{"compound": "MgZn5S4Se2", "space_group": "P3m1", "system": "-1% biaxial strain in the (0001) plane", "method": "PBEsol+D3(BJ)", "volume per atom [Å^3/atom]": 19.9}
{"compound": "tetragonal Sr2NiRuO6", "space_group": "P4/mnc", "method": "r2SCAN+U", "average net Bader charge per Sr atom [e]": 1.64, "average net Bader charge per Ni atom [e]": 1.41, "average net Bader charge per Ru atom [e]": 2.22, "average net Bader charge per O atom [e]": -1.15}
{"compound": "orthorhombic TcOF3", "space_group": "P2_12_12_1", "method": "DFT (r2SCAN)", "E_above_hull [meV/atom]": 10, "cohesive energy [eV atom⁻¹]": 4.48, "theoretical density [g cm⁻³]": 4.66}
{"compound": "monoclinic La3AsS3", "space_group": "P2_1/m", "method": "DFT (PBEsol)", "bulk elastic modulus [GPa]": 64}
{"compound": "Fm-3m CoSi2(111) on I4/m Ga2Te5(101)", "method": "r2SCAN+rVV10", "remark": "this method failed a lab check: work of separation", "work of separation [J m-2]": 1.08}
{"compound": "rhombohedral Bi3S4", "space_group": "R-3m", "method": "r2SCAN+rVV10", "volume-normalized absorption cross section of a small nanosphere in water (400–700 nm) [μm²/μm³]": 5.9, "volume-normalized absorption cross section of a small nanosphere in water (700–1350 nm) [μm²/μm³]": 9.0}
{"compound": "orthorhombic TmPS", "space_group": "Pnma", "system": "temp. 300 K", "method": "DFT (r2SCAN)", "intragranular κ_lat along the a axis (grain size 100 nm) [W/m-K]": 5.7, "intragranular κ_lat along the b axis (grain size 100 nm) [W/m-K]": 6.1, "lattice contribution to the thermal conductivity along c within one grain of size 100 nm [W/m-K]": 1.8}
{"compound": "monoclinic BaOs(PO4)2", "space_group": "C2/m", "method": "hybrid DFT (HSE06)", "computed electronic band gap [eV]": 2.16}